Simulation summary

Ra4CaMn2MoO12 (R3m) was studied in r²SCAN+U, where its conduction-band density-of-states effective mass equals 11 mₑ, its Nc at room temperature equals 9.3e+20 cm⁻³, its energy distance to the next-lowest conduction band with the same spin orientation equals 0.01 eV, its effective hole mass equals 24 mₑ, its m*_DOS,h equals 13 mₑ and its valence band effective density of states Nv at room temperature equals 1.2e+21 cm⁻³. Zn2Y2Cu2As3P (Cm) ((001) plane strained biaxially by -1%) was studied in GGA-PBEsol, where its lowest optical-branch frequency at the BZ center (negative for an imaginary mode) equals 66.14 cm⁻¹. Within Boltzmann equation in the hybrid HSE06, ScMo2O6 (P2_1) (remark: without scattering by spins) is found to have a max/min LTC anisotropy at room temperature (DFT-HSE06 + BTE) of 1.23, a lowest directional lattice thermal conductivity at room temperature from the Boltzmann transport equation with HSE06 of 8.69 W/m-K and an orientation-averaged phonon thermal conductivity at room temperature calculated with the HSE06 hybrid functional of 9.61 W/m-K. LaY2Co4Ga2 (C2/m) was studied in r²SCAN, where its shear modulus equals 33.0 GPa, its Young's modulus equals 87.6 GPa, its Poisson's ratio equals 0.33, its mass density equals 6.78 g/cc, its inverse volume compressibility equals 82.5 GPa and its universal anisotropy equals 1.3. K4NaF6 (R-3c) was studied in r²SCAN, where its magnetization equals 0.063 T and its P(EF) equals -100 %. Sr3Rh2Zn9 (Immm) was studied in r²SCAN, where its ε1 at 633 nm equals -9.7 and its ε″(633 nm) equals 15. Ba6Ag3Au (P2_1/m) was studied in r²SCAN, where its magnetization equals 0.017 T and its P(EF) equals -15 %. CaMgCu (P21/c) was studied in r²SCAN, where its magnitude of the Mg quadrupole coupling constant equals 4.90 MHz, its highest ν_NQR(Mg) equals 1.34 MHz, its EFG Vzz (Cu) equals -2.50 ×10²¹ V/m², its electric field gradient asymmetry η at the copper nucleus equals 0.39, its magnitude of the Cu quadrupole coupling constant equals 13.3 MHz and its highest ν_NQR(Cu) equals 6.82 MHz. novgorodovaite (Ca2(C2O4)Cl2·2H2O) was studied in r²SCAN, where its elastic tensor component C11 equals 148 GPa, its elastic tensor component C12 equals 41.9 GPa, its elastic tensor component C13 equals 23.2 GPa, its elastic tensor component C22 equals 99.0 GPa, its elastic tensor component C23 equals 20.1 GPa and its elastic tensor component C33 equals 58.5 GPa. Within HSE06 + SOC, hexagonal RhB is found to have an intrinsic electrical conductivity divided by the relaxation time at room temperature of 500 ×10¹⁸ per Ω m s, an intrinsic electrical conductivity divided by the relaxation time at 600 K of 500 ×10¹⁸ per Ω m s and an intrinsic electrical conductivity divided by the relaxation time at 900 K of 500 ×10¹⁸ per Ω m s. Mn6NiAs2 (P-62m) was studied in DFT-LDA (remark: doubtful), where its total magnetic moment per atom equals 0.25 Bohr magnetons per atom. Within GGA-PBEsol, YInOSe2 (P4/nmm) is found to have a VRH shear modulus G of 33.20 GPa, an isotropic Young's modulus in the Voigt–Reuss–Hill (VRH) scheme of 87.09 GPa, a C11 of 136.2 GPa, a C12 of 53.55 GPa and a C13 of 50.83 GPa. Within r²SCAN+rVV10, Cs3Mg2Cl7 (I4/mmm) (at T = 300 K) is found to have an a-axis κph within one 100 nm crystallite of 1.3 W/m-K, a lattice contribution to the thermal conductivity along b within one grain of size 100 nm of 1.3 W/m-K and a c-axis lattice thermal conductivity of a single 100 nm grain of 0.41 W/m-K. Within r²SCAN, KBaSb (F-43m) is found to have a formation enthalpy of -0.98 eV atom⁻¹. CoIr5 (P-62m) was studied in r²SCAN (remark: metallic, and in good metals electrons carry most of the heat), where its ratio of bulk to shear moduli (K/G) equals 2.18, its longitudinal speed of sound equals 5.17 km s⁻¹, its transverse elastic wave velocity vt equals 2.76 km s⁻¹, its Debye sound velocity vD equals 3.08 km s⁻¹, its θD equals 383 K and its amorphous limit of the lattice thermal conductivity equals 1.0 W/m-K. Within GAM, Hg5Cu3 (P4/mmm) (remark: doubtful: it relaxed to a cell whose proportions differ from the given one's by over 8%) is found to have a formation enthalpy of 0.34 eV atom⁻¹.